DFT results

- NaCl-type strontium monoselenide: DFT (PBEsol) cell volume (Z = 4) 238.8 Å³, volume per atom 29.85 Å³
- Cu2Ge (Fm-3m): hybrid DFT (HSE06) conventional cell volume (Z = 4) 183.2 Å³
- Na2In2GeS6 (Cc): r2SCAN0 unit cell volume (Z = 4) 1122 Å³, volume per atom 25.50 Å³
- cubic perovskite CsHgF3: DFT (r2SCAN) volume of the conventional unit cell 96.45 Å³, number of atoms in the cell 5
- In3GaP2As2 (R3m): DFT (r2SCAN) unit cell volume (hexagonal axes, 24 atoms) 616.3 Å³
- Mg17Al12 (I-43m): DFT (r2SCAN) cell volume (58 atoms) 1139 Å³
- Nb2WGe6 (C222): DFT (LDA) conventional cell volume 273.4 Å³, number of atoms in the cell 18
- VPtS3Se (P3m1): rVV10 unit cell volume 118.7 Å³, number of atoms in the cell 6, volume per atom 19.78 Å³
- NiGa2S4 (nickel thiogallate) (I-4): MACE-MPA-0 (machine-learned potential) volume of the conventional unit cell 285.9 Å³, number of formula units Z 2
- Na2TiWN4 (I-4): DFT (PBEsol) volume of the unit cell (16 atoms) 234.9 Å³
- rock-salt vanadium monocarbide (Fm-3m): DFT (PBE) unit cell volume (8 atoms) 71.67 Å³
- Ba2SrCdS4 (Cmmm): DFT (LDA) cell volume V (16 atoms) 434.6 Å³
- KTlCu2Cl4 (I222): MACE-MPA-0 (machine-learned potential) cell volume 472.3 Å³, number of atoms in the cell 16
- GdRh2Si2 (I4/mmm): AM05 unit cell volume (10 atoms) 160.7 Å³, volume per atom 16.07 Å³
- NaLi5O6 (Cm): MACE-MPA-0 (machine-learned potential) volume of the unit cell 245.4 Å³, number of atoms in the cell 24, volume per atom 10.23 Å³
- InGa3NP2As (Pmm2): DFT (PBEsol) unit-cell volume 154.8 Å³, number of atoms in the cell 8
- Sr3LaTi2O8 (P1): r2SCAN+U cell volume 193.9 Å³, number of atoms in the cell 14
- C4H6I2N2Zn (Cmcm): rVV10 unit cell volume 1005 Å³, number of atoms in the cell 60, volume per atom 16.75 Å³
- Ru (ruthenium metal) (Cmcm): SevenNet-0 (machine-learned potential) volume of the unit cell 55.81 Å³, number of atoms in the cell 4
- Hf4Ni4Al2SbAs (I-4): DFT (PBEsol) cell volume V 408.4 Å³, number of formula units Z 2
- K2SBr3F3 (Fmm2): SevenNet-0 (machine-learned potential) (remark: doubtful: it relaxed to a cell whose proportions differ from the given one's by over 8%) unit cell volume 973.9 Å³, number of formula units Z 4
- NbTiN2 (P4/mmm): DFT (PBEsol) unit cell volume 39.81 Å³, number of formula units Z 1, volume per atom 9.953 Å³
- SnTiSi2O8 (Cmmm): DFT (PBE) unit-cell volume (24 atoms) 234.4 Å³, volume per atom 9.768 Å³
- Pt6Cu3Al (P2_1/m): DFT (r2SCAN) unit cell volume 280.6 Å³, number of atoms in the cell 20, volume per atom 14.03 Å³
- InGaTe3 (P6_3/mmc): PBE+D3 volume of the conventional unit cell (10 atoms) 325.7 Å³, volume per atom 32.57 Å³
- scheelite-type strontium tungsten oxide: DFT (r2SCAN) unit cell volume 352.0 Å³, number of atoms in the cell 24, volume per atom 14.67 Å³
- ordered CsCl0.5I0.5 (R-3m): DFT (r2SCAN) volume of the unit cell (hexagonal axes, 12 atoms) 603.3 Å³
- Tl3InO6 (R-3): hybrid DFT (HSE06) conventional cell volume (hexagonal axes, Z = 6) 855.0 Å³, volume per atom 14.25 Å³
- Hf2VAu (R-3m): DFT (r2SCAN) conventional cell volume (hexagonal axes, 72 atoms) 1365 Å³
- NiCoO3 (Fddd): r2SCAN+U volume of the conventional unit cell (80 atoms) 801.6 Å³, volume per atom 10.02 Å³
- full-Heusler Fe2VSi: DFT (r2SCAN) volume of the conventional unit cell (16 atoms) 178.4 Å³
- Sr2SiGeO6 (Fm-3m): rigid-ion Morse (force field) unit cell volume 433.1 Å³, number of formula units Z 4